Simulation summary

- trigonal Rh2WO6 [P-31m], temperature: 300: r2SCAN lattice thermal conductivity κ_L in the c direction at 300 K from the phonon BTE with the r2SCAN functional 27.86 W m-1 K-1
- Ba2Ag3Sn [Fmmm]: r2SCAN total DOS at the Fermi energy calculated with SOC 0.49 per eV per atom
- tetragonal CaLa2AlO [P4/mmm]: r2SCAN mean atomic volume 25 Å3/atom
- Sr2ZnTeO6 [C2/m], (001) surface, ending in half a plane of Zn over O, from the bulk band edges: HSE06 E_vac − E_VBM 6.1 eV
- Zn2As2O7 [C2/c]: HSE06 computed VBM–CBM gap 4.2 eV
- hexagonal yttrium trihydroxide: r2SCAN mean Bader basin volume V_Bader of Y 11.8 Å3, mean Bader basin volume V_Bader of O 13.4 Å3, mean Bader basin volume V_Bader of H 2.8 Å3
- cubic Sr12Ga6Sn [Im-3]: r2SCAN local magnetic moment on Sr 0.06 μB, local magnetic moment on Ga 0.06 μB
- tetragonal Y2O2Se (yttrium oxyselenide) [I4/mmm]: r2SCAN E above hull 45 meV/atom, cohesive energy per atom 6.67 eV per atom, mass per unit volume 5.44 g/cm3
- trigonal Nd2H2I3Br [P3m1]: HSE06 (remark: 4f levels left out) computed E_g^dir 4.03 eV, computed SOC-corrected band gap 3.66 eV, computed lowest direct energy gap with spin–orbit effects 3.87 eV
- monoclinic Zn3TeSe2 [Cc], v(Zn) defect, Wyckoff site 4a, (x, y, z) = (0.02, 0.24, 0.5), atomic chemical potentials minimizing the defect formation energy: r2SCAN+rVV10 with HSE06 band edges formation energy at the VBM for charge state +2 2.26 eV, formation energy at the VBM for charge state +1 3.29 eV, formation energy at the VBM for charge state 0 2.37 eV, formation energy at the VBM for charge state -2 3.25 eV
- Y3MoO7 [C2221], neutral Mo vacancy, Mo-rich: r2SCAN+U (remark: Another defect let the crystal relax to a form that is 6 meV per atom lower, so the crystal is unstable at 0 K, and these numbers are for the undistorted form) ΔE_f 6.6 eV
- monoclinic Cu2PdF8 [C2/m]: r2SCAN+rVV10 mass per unit volume 4.89 g/cm3
- trigonal Cd3Zn3S5Se [P3m1]: PET-OMAD-S (machine-learned potential) mean atomic volume 22 Å3/atom
- orthorhombic ZnTa2O6 (zinc tantalate) [Imm2]: r2SCAN (remark: signs depend on the cell's orientation) electro-optical coefficient r33 13.9 pm/V, electro-optical coefficient r42 -13.9 pm/V, electro-optical coefficient r51 3.80 pm/V, electro-optical coefficient r23 -0.14 pm/V, electro-optical coefficient r13 0.03 pm/V
- monoclinic ordered In0.5Al0.5P0.5Sb0.5 [Pm]: HSE06 computed VBM–CBM gap 0.8 eV
- triclinic C34H18O20Sr5 [P-1]: r2SCAN+rVV10 modulus of rigidity (G) 13.6 GPa, Young's modulus 34.4 GPa, negative ratio of transverse to axial strain 0.27, mass per unit volume 2.33 g/cm3, bulk modulus B 23.0 GPa, universal anisotropy index A^U 1.1